Computed values

crystal, symmetry, method, result
trigonal MgZn₂O₃, P-3m1, WC, unit cell volume (Z = 2) 114.8 Å³
tetragonal MgZrPd₂, I4mm, EAM (force field), volume of the unit cell (Z = 8) 592.1 Å³
Nb4AlC2As, P-6m2, DFT (r2SCAN), volume of the conventional unit cell (8 atoms) 116.2 Å³
Fe3CoPdNi, Cm, EAM (force field), cell volume (Z = 2) 145.6 Å³
rhombohedral Pt₄Sn₆As₃Te₃, R3, DFT (r2SCAN), unit cell volume (hexagonal axes) 1199 Å³; number of atoms in the cell 48
monoclinic MgMn₄Be₁₀As₁₀, C2/m, DFT (r2SCAN), volume of the unit cell 783.0 Å³; number of formula units Z 2
monoclinic Cu₄CdSi₂S₇, C2, hybrid DFT (HSE06), cell volume V 524.6 Å³; number of atoms in the cell 28
tetragonal LiGa₃As₂Te₂, P-4m2, hybrid DFT (HSE06), cell volume V 208.3 Å³; number of formula units Z 1
monoclinic Ba₂LaTaO₆, C2/m, hybrid DFT (HSE06), unit cell volume 321.5 Å³; number of atoms in the cell 20
rhombohedral LiIrO₃, R3c, DFT (r2SCAN), unit cell volume (hexagonal axes) 288.0 Å³; number of formula units Z 6; volume per atom 9.600 Å³
tetragonal Pd₄SiGe₃, I4mm, DFT-PBE, conventional cell volume 251.8 Å³; number of formula units Z 2
rhombohedral MgHg₄Se₂Te₃, R3m, DFT-PBEsol, "cell volume V (hexagonal axes, 30 atoms) 962.3 Å³; volume per atom 32.08 Å³"